First-principles data

r²SCAN predicts that Sn2Sc2S5 (P-3m1) (remark: doubtful: it includes the strain energy of another functional's geometry) has a ΔHf of -1.3 eV/atom.